[HSE06] sinoite (Si₂N₂O), Al-P pair (Al_{Si}–P_{Si}): Eb (Al_{Si}⁰ + P_{Si}⁺ -> (Al_{Si}-P_{Si})⁺, > 0 is attractive) = 0.49 eV, Eb (Al_{Si}⁻ + P_{Si}⁺ -> (Al_{Si}-P_{Si})⁰, > 0 is attractive) = 1.05 eV, Eb (Al_{Si}⁻ + P_{Si}⁻ -> (Al_{Si}-P_{Si})²⁻, > 0 is attractive) = -0.38 eV